First-principles data

crystal	space group	functional	magnetic moment [μB/formula unit]
TlClO2	Cmcm	r2SCAN meta-GGA	0.00
Nb2FeCo3	P63/mmc	r2SCAN meta-GGA	0.00